First-principles data

Within PBEsol, Mg3Rh2Pt2Hg2H (I4/mmm) is found to have a conventional cell volume (Z = 2) of 297.6 Å³.

TiNbO4 (Pca2_1) was studied in r2SCAN (remark: doubtful), where its cell volume V (Z = 4) equals 280.0 Å³.

Within MACE-MPA-0 (machine-learned potential), C15 ScAl2 (Fd-3m) is found to have a cell volume (Z = 8) of 438.9 Å³ and a volume per atom of 18.29 Å³.

Within PET-MAD-S 1.6 (machine-learned potential), Ge5SSe4 (Immm) is found to have a unit cell volume (20 atoms) of 438.5 Å³.

VSBr (Pmmn) was studied in r2SCAN+rVV10, where its conventional cell volume equals 133.7 Å³ and its number of atoms in the cell equals 6.

Within r2SCAN, Mn2Rh3Pt4 (C2/m) is found to have a volume of the unit cell (18 atoms) of 261.0 Å³.

In3BP4 (R3m) was studied in vdW-DF-cx, where its cell volume (hexagonal axes) equals 541.9 Å³ and its number of atoms in the cell equals 24.

Ti6CN5 (C2/m) was studied in r2SCAN, where its unit cell volume equals 230.2 Å³ and its number of atoms in the cell equals 24.

Within r2SCAN+rVV10, ZrSbAs (P4/mmm) is found to have a conventional cell volume of 142.5 Å³, a number of formula units Z of 2 and a volume per atom of 23.75 Å³.

Within r2SCAN, Cu3Sb (Pm-3m) is found to have a unit cell volume of 57.80 Å³, a number of formula units Z of 1 and a volume per atom of 14.45 Å³.

Within r2SCAN, TaNbV2Ni12 (Fmm2) is found to have a volume of the unit cell of 735.0 Å³ and a number of formula units Z of 4.

KIBr2Cl2 (P2_1/m) was studied in r2SCAN+rVV10, where its cell volume V (Z = 2) equals 414.4 Å³.

Within PBEsol, PrSmO3 (P3m1) is found to have a unit cell volume of 71.27 Å³ and a number of atoms in the cell of 5.

Within r2SCAN, Pt2GeSi (P2_1/m) is found to have a unit cell volume of 126.2 Å³, a number of atoms in the cell of 8 and a volume per atom of 15.78 Å³.

Within r2SCAN, ScBa2TaO6 (Amm2) is found to have a volume of the conventional unit cell (Z = 2) of 282.5 Å³ and a volume per atom of 14.13 Å³.

Ti2C (P-3m1) was studied in HSE06, where its volume of the conventional unit cell equals 39.25 Å³ and its number of formula units Z equals 1.

Within r2SCAN, In3Ga2AlN3As3 (Cm) is found to have a volume of the unit cell (Z = 2) of 449.1 Å³.

Ti2TeSe (P21/c) was studied in r2SCAN, where its cell volume V equals 323.5 Å³ and its number of atoms in the cell equals 16.

Within r2SCAN, ScAlTiO5 (Amm2) is found to have a unit cell volume (Z = 4) of 361.3 Å³.

Ag2CdSnSe4 (Pm) was studied in r2SCAN+rVV10, where its cell volume (8 atoms) equals 221.6 Å³.

Within r2SCAN+D3(BJ), Na2UO4 (Pbam) is found to have a volume of the conventional unit cell (14 atoms) of 189.5 Å³.

CoIr2Ni5Si8 (Pm) was studied in r2SCAN, where its unit-cell volume (Z = 1) equals 200.4 Å³.

Ti8SnGeN4O2 (Imm2) was studied in PBEsol, where its volume of the unit cell equals 365.2 Å³ and its number of formula units Z equals 2.

Ca2SnF8 (C2/m) was studied in r2SCAN+D3(BJ)-ATM, where its unit cell volume equals 301.5 Å³ and its number of atoms in the cell equals 22.